{"compound": "Pnma ZrPtGe(001) on Fd-3m Ge(111)", "method": "r²SCAN+rVV10", "d_min (film–substrate) [Å]": 2.45, "interface dipole barrier [eV]": -0.02}
{"compound": "Hf2TiPd4Sb4", "space_group": "I-42m", "method": "DFT (r2SCAN)", "volume per atom [Å³ per atom]": 22.1}
{"compound": "Zn2AsI", "space_group": "I-42d", "system": "lithium replacing zinc (Li_Zn)", "method": "the study of a defect (r²SCAN+rVV10, against HSE06's band edges, with one trapped carrier's self-interaction removed)", "mid-gap defect formation energy in the most favourable chemical-potential limit [eV]": 1.12}
{"compound": "magnesium nitrate (Mg(NO3)2)", "space_group": "P-3m1", "method": "r²SCAN+rVV10", "electron band mass [m0]": 1.20}
{"compound": "Zr2Co5ZnB2", "space_group": "P4/mbm", "method": "DFT (r2SCAN)", "electric field gradient V_zz at Zr [×10²¹ V/m²]": -6.45, "quadrupole asymmetry parameter for zirconium": 0.48, "size of the Zr NMR quadrupolar coupling C_Q [MHz]": 27.4, "maximum zirconium nuclear quadrupole resonance (NQR) frequency [MHz]": 7.90, "electric field gradient V_zz at Zn [×10²¹ V/m²]": 1.90, "quadrupole asymmetry parameter for zinc": 0.00}
{"compound": "Cu2SnSe2S", "space_group": "Cmc21", "method": "r²SCAN+rVV10", "calculated band gap [eV]": 0.00}
{"compound": "ScMo2Al", "space_group": "P4mm", "method": "DFT (r2SCAN)", "reflectivity at 450 nm [%]": 54, "reflectivity at 550 nm [%]": 60, "reflectivity at 633 nm [%]": 59, "reflectivity at 650 nm [%]": 59}
{"compound": "SnGeTe2", "space_group": "R3m", "method": "r²SCAN+rVV10", "mean phonon frequency ⟨ω⟩ for Sn atoms [cm-1]": 90, "mean phonon frequency ⟨ω⟩ for Ge atoms [cm-1]": 117, "mean phonon frequency ⟨ω⟩ for Te atoms [cm-1]": 91}